Computed values

We ran r2SCAN meta-GGA on Li4Be3(PO4)3Br in P-43n (at 300 K) and found that its frequency below which phonons contribute 50% of κL in 100 nm grains is 119 cm^-1 and its frequency below which phonons contribute 90% of κL in 100 nm grains is 262 cm^-1. When Sr2BiFeO6 in P21/c (start: r²SCAN) is calculated with G₀W₀@r2SCAN, the r2SCAN+G0W0 band gap is 1.28 eV, the smallest same-spin direct gap from G0W0 on top of r²SCAN is 1.29 eV, the CBM exchange splitting ΔEex (G₀W₀/r²SCAN) is 0.00 eV and the spin splitting ΔE_VBM (G₀W₀/r²SCAN) is 0.00 eV. We ran r2SCAN meta-GGA on Rb2Ni3Se4 in Fddd and found that its Rb-site Vzz is -2.60 ×10²¹ V/m², its asymmetry parameter of the electric field gradient at Rb is 0.82, its size of the Rb NMR quadrupolar coupling CQ is 8.39 MHz, its highest nuclear quadrupole resonance frequency of rubidium is 4.64 MHz, its Se-site Vzz is -2.85 ×10²¹ V/m² and its asymmetry parameter of the electric field gradient at Se is 0.59. When a (01-12)-oriented GaRhO3 surface in R-3 (top layer 2 O, then Ga) is calculated with r2SCAN meta-GGA, the surface energy per unit area is 1.54 J/m². We ran r2SCAN meta-GGA on Pd2PtAgB in P4/mmm and found that its imaginary part of the interband dielectric function at 0.5 eV is 43, its imaginary part of the interband dielectric function at 0.75 eV is 40, its imaginary part of the interband dielectric function at 1 eV is 41, its imaginary part of the interband dielectric function at 1.25 eV is 45, its imaginary part of the interband dielectric function at 1.5 eV is 40 and its imaginary part of the interband dielectric function at 2 eV is 25. We ran r2SCAN meta-GGA on Hf2FePdSb2 in I-42d and found that its E above hull is 0.0 meV per atom, its cohesive energy (E_coh) is 5.06 eV atom⁻¹, its density is 10.71 g/cm^3 and its formation enthalpy with spin-orbit coupling is -0.625 eV atom⁻¹. When NaTlCaCl6 in P-31c is calculated with r2SCAN+rVV10, the mean Na Bader volume is 9.6 Å³, the mean Tl Bader volume is 17.5 Å³, the mean Ca Bader volume is 13.0 Å³ and the mean Cl Bader volume is 33.1 Å³. We ran r2SCAN meta-GGA on Zr2V2C3 in C2/m and found that its mean atomic volume is 12.4 Å³ per atom. We ran HSE06 hybrid DFT on ordered NaBr0.5Cl0.5 in R-3m and found that its calculated band gap is 5.53 eV. When MgCd2Cl6 in C2/m (constrained to the MgZn2Cl6 lattice) is calculated with G0W0+BSE, the binding energy of the lowest Q = 0 exciton is 0.663 eV and the refractive index at 589 nm including excitonic effects is 1.960. When half-Heusler NbIrSn is calculated with r2SCAN meta-GGA, the mean atomic volume is 19.9 Å³ per atom. We ran r2SCAN meta-GGA on Zr10CrSb5 in I422 and found that its second-order elastic constant C11 is 218 GPa, its second-order elastic constant C12 is 89.7 GPa, its second-order elastic constant C13 is 61.1 GPa, its second-order elastic constant C33 is 184 GPa, its second-order elastic constant C44 is 41.5 GPa and its second-order elastic constant C66 is 78.7 GPa.